{"compound": "Ba3ZnPtO6", "space_group": "R-3c", "system": "interstitial O, in the growth that favours it most", "method": "r2SCAN with HSE06 band edges", "defect formation energy ΔHD,q (q = +1, EF = EV) [eV]": 1.89, "defect formation energy ΔHD,q (q = 0, EF = EV) [eV]": 1.82, "defect formation energy ΔHD,q (q = -1, EF = EV) [eV]": 3.87, "defect formation energy ΔHD,q (q = -2, EF = EV) [eV]": 5.86}
{"compound": "magnesium mercury cadmium selenide MgHgCd2Se4", "space_group": "I-42m", "system": "vacant Hg site (Va_Hg), in the growth regime where the defect forms most readily", "method": "r2SCAN+rVV10 with HSE06 band edges", "defect formation energy ΔHD,q (q = +4, EF = EV) [eV]": 2.17, "defect formation energy ΔHD,q (q = +3, EF = EV) [eV]": 1.78, "defect formation energy ΔHD,q (q = +2, EF = EV) [eV]": 1.51, "defect formation energy ΔHD,q (q = 0, EF = EV) [eV]": 2.44, "defect formation energy ΔHD,q (q = -1, EF = EV) [eV]": 2.70, "defect formation energy ΔHD,q (q = -2, EF = EV) [eV]": 3.67}